First-principles data

1. PrCoGe3 (space group I4mm): EV93 (remark: other calculations of this phase find no net moment) total spin moment 2.23 μB/formula unit
2. Br₂ClINb (space group C2/m): r2SCAN+rVV10 total spin moment 0.00 μB/formula unit